Computed values

Formula, Space group, Method, Result
In5Nb2, #127, r2SCAN meta-GGA, cell volume 303.1 Å³; number of formula units Z 2
Hg3Se2Te, #186, PET-OMAD-S+D3(BJ) (machine-learned potential), cell volume (12 atoms) 356.0 Å³; volume per atom 29.66 Å³
Rb2Se2S, #36, r2SCAN+rVV10, cell volume 649.4 Å³; number of formula units Z 4
CaWO4, I41/a, DFT (PBE), cell volume (Z = 4) 325.5 Å³
In7Pd3, #229, r2SCAN meta-GGA, cell volume 858.0 Å³; number of formula units Z 4; volume per atom 21.45 Å³
CuTcSc2, #123, r2SCAN meta-GGA, cell volume 67.88 Å³; number of formula units Z 1
Pt7ScCa2As3, #119, r2SCAN+rVV10, cell volume (26 atoms) 469.6 Å³
Cu2Zn2Ge, P-3m1, r2SCAN meta-GGA, cell volume (Z = 1) 72.12 Å³